Computed values

[PET-OMat-S (machine-learned potential)] inverse Heusler Mn2RuSi (space group F-43m): volume of the unit cell (Z = 4) = 192.7 Å³
[PET-OMat-S (machine-learned potential)] L12-ordered PtFe₃: volume of the unit cell (Z = 1) = 52.23 Å³
[r²SCAN] lanthanum scandium aluminum nitride (LaScAlN₃) (space group P3m1): volume of the unit cell = 74.59 Å³, number of atoms in the cell = 6, volume per atom = 12.43 Å³
[r²SCAN] Li₆O₂(O₂) (space group C2/m): volume of the unit cell (40 atoms) = 332.4 Å³, volume per atom = 8.310 Å³
[PET-OMat-S (machine-learned potential)] PbGe (space group Pmm2): volume of the unit cell (8 atoms) = 266.7 Å³
[HSE06] potassium lithium oxide (KLiO) (space group P6₃/mmc): volume of the unit cell = 82.20 Å³, number of formula units Z = 2
[PET-OMat-S (machine-learned potential)] chalcopyrite AgAlSe2 (space group I-42d): volume of the unit cell (16 atoms) = 404.4 Å³
[PET-MAD-S 1.6 (machine-learned potential)] intermetallic Pd₃Ga₂ (space group P3̄m1): volume of the unit cell = 78.68 Å³, number of atoms in the cell = 5, volume per atom = 15.74 Å³